Within DD-RSH-CAM, Li on Be's site in BeCN2 (space group I-4m2) (remark: further charges may be stable) is found to have a transition level ε(0/1−) measured from the VBM of 1.17 eV and a transition level ε(0/1−) measured down from the CBM of 5.30 eV.
A neutral interstitial C atom (C_i) in Mg3Y3CuZnGa (space group P3, no. 143) (pure-element reservoirs, 27-atom supercell) was studied in GGA-PBEsol, where its defect formation enthalpy ΔH_f equals 0.40 eV.
the Im-3m W(111)/Fdd2 Sr3As4(010) interface was studied in r2SCAN+rVV10 (remark: this method failed a lab check: work of separation), where its work of separation per unit area equals 2.52 J/m2.
Within r2SCAN+rVV10, rhombohedral arsenic (uniaxial strain ∥ [11-20]: +1.5%) (remark: doubtful: the k-mesh, or the interpolation on it, may be too coarse) is found to have a DOS near E_F (about ±0.2 eV) of 0.073 states/eV per atom.